* Ho12Pt7In [I4/mcm]: DFT (r2SCAN) density of states at the Fermi level 0.60 per eV per atom
* SrAl$_{2}$Ge$_{2}$ [Pnma, #62]: DFT (r2SCAN) density of states at the Fermi level 0.041 per eV per atom
* DyMnGe [Pnma, #62]: DFT (r2SCAN) density of states at the Fermi level 0.84 per eV per atom
* Y$_{2}$Rh$_{4}$GaGe$_{3}$ [P-4m2, #115]: DFT (r2SCAN) density of states at the Fermi level 0.65 per eV per atom
* V$_{5}$Fe$_{4}$Ru [P4/mmm, #123]: DFT (r2SCAN) density of states at the Fermi level 0.99 per eV per atom
* ThPtSi [I4$_{1}$md, #109]: DFT (r2SCAN) density of states at the Fermi level 0.71 per eV per atom
* BaLaZn$_{2}$Ge$_{2}$ [P-3m1, #164]: DFT (r2SCAN) density of states at the Fermi level 0.53 per eV per atom
* Au4ZnIn [P21/m]: DFT (r2SCAN) density of states at the Fermi level 0.32 per eV per atom
* Sc$_{12}$ZnAl$_{3}$ [P4/mmm, #123]: DFT (r2SCAN) density of states at the Fermi level 0.87 per eV per atom
* TbFe₂Zn₂₀ [Fd3̄m]: DFT (r2SCAN) density of states at the Fermi level 0.27 per eV per atom
* La$_{2}$Ir [P-3m1, #164]: r2SCAN+rVV10 density of states at the Fermi level 0.80 per eV per atom
* La3BiNTe [P21/m]: r2SCAN+rVV10 density of states at the Fermi level 0.48 per eV per atom
* Sr4Au [Pm-3m]: DFT (r2SCAN) density of states at the Fermi level 0.71 per eV per atom
* VMnRh2 [P4/mmm]: DFT (r2SCAN) density of states at the Fermi level 1.09 per eV per atom
* Mn$_{2}$Pd$_{9}$As [P4/mmm, #123]: DFT (r2SCAN) density of states at the Fermi level 0.68 per eV per atom
* Ru$_{2}$AlSn [Fm-3m, #225]: DFT (r2SCAN) density of states at the Fermi level 0.31 per eV per atom
* Sr$_{2}$MnPt$_{3}$Ge$_{4}$ [P-4m2, #115]: DFT (r2SCAN) density of states at the Fermi level 0.39 per eV per atom
* Mg4IrPt2 [R-3m]: DFT (r2SCAN) density of states at the Fermi level 0.25 per eV per atom
* PtInGa2 [Cmcm]: DFT (r2SCAN) density of states at the Fermi level 0.25 per eV per atom
* Y2PI2 [P-3m1]: r2SCAN+rVV10 density of states at the Fermi level 0.28 per eV per atom
* La$_{2}$ScAg [P4mm, #99]: DFT (r2SCAN) density of states at the Fermi level 0.86 per eV per atom
* Ta$_{8}$Co [I4/mmm, #139]: DFT (r2SCAN) density of states at the Fermi level 0.87 per eV per atom
* La$_{5}$Ir$_{2}$Au [I4/mcm, #140]: DFT (r2SCAN) density of states at the Fermi level 1.13 per eV per atom
* Sn$_{3}$Sb$_{2}$As [I4/mmm, #139]: r2SCAN+rVV10 density of states at the Fermi level 0.36 per eV per atom